{"compound": "Cd10P2O4S9F4", "space_group": "P1", "system": "(001) surface", "method": "band alignment in G0W0 (on r2SCAN's bands)", "IP (G0W0, most stable surface) [eV]": 7.72, "surface electron affinity from one-shot GW [eV]": 5.01}
{"compound": "AuK5O2I2", "space_group": "#55", "method": "r2SCAN+rVV10", "ΔE_hull [meV/atom]": 0.0, "E_coh [eV per atom]": 3.13, "ρ [g/cm3]": 4.15, "energy of formation including the spin-orbit interaction [eV per atom]": -1.415}
{"compound": "RuGaSbO6", "space_group": "#102", "method": "r2SCAN", "vib. free energy (50 K) [meV/atom]": 76, "vib. free energy (100 K) [meV/atom]": 75, "vib. free energy (200 K) [meV/atom]": 69, "vib. free energy (298 K) [meV/atom]": 56, "vib. free energy (600 K) [meV/atom]": -18, "vib. free energy (1000 K) [meV/atom]": -170}
{"compound": "CoCuF4", "space_group": "#65", "system": "(111) face, terminated by 2 F over CuCo", "method": "r2SCAN+U", "local magnetic moment of the topmost Co atoms [μB]": 2.56, "local magnetic moment of the topmost Cu atoms [μB]": 0.75}
{"compound": "PbFCl-type HoSF", "method": "r2SCAN", "rms atomic displacement of holmium per Cartesian direction at 0 K [Å]": 0.031, "rms atomic displacement of sulfur per Cartesian direction at 0 K [Å]": 0.046, "rms atomic displacement of fluorine per Cartesian direction at 0 K [Å]": 0.059}
{"compound": "Ga2NiYb", "space_group": "#63", "method": "r2SCAN", "calculated band gap [eV]": 0.00}
{"compound": "Ga2PdMgLa", "space_group": "#44", "method": "r2SCAN", "shear elastic modulus [GPa]": 33.3, "Young's modulus E [GPa]": 87.6, "Poisson's ratio σ": 0.31, "ρ [g/cm3]": 6.50, "bulk modulus of elasticity [GPa]": 78.0, "AU": 0.28}
{"compound": "MgHg2S3", "space_group": "Imm2", "method": "r2SCAN+rVV10 and r2SCAN", "stiffness coefficient c11 [GPa]": 88.6, "stiffness coefficient c12 [GPa]": 41.7, "stiffness coefficient c13 [GPa]": 56.7, "stiffness coefficient c22 [GPa]": 87.2, "stiffness coefficient c23 [GPa]": 54.8, "stiffness coefficient c33 [GPa]": 70.6}
{"compound": "SeO2", "space_group": "#92", "method": "r2SCAN + spin-orbit coupling", "r2SCAN-calculated gap including spin-orbit effects [eV]": 2.86}
{"compound": "BaSc3B4O12", "space_group": "#155", "method": "r2SCAN", "remark": "may be too low, without LO-TO splitting", "highest phonon frequency ω_max [cm^-1]": 1298}
{"compound": "Ca3In2P4", "space_group": "Pnnm", "method": "HSE06 + spin-orbit coupling", "σa/τ (undoped, 900 K) [×10¹⁸ per Ω m s]": 0.00058, "undoped electrical conductivity over relaxation time along the b axis at 900 K [×10¹⁸ per Ω m s]": 0.00019, "relaxation-time-normalized electrical conductivity of the undoped crystal parallel to the c axis at 900 K [×10¹⁸ per Ω m s]": 0.00097}
{"compound": "Ru2Y2Ge", "space_group": "#15", "method": "r2SCAN", "real dielectric function ε1(633 nm)": 4.0, "imaginary part of the dielectric function at 633 nm": 25}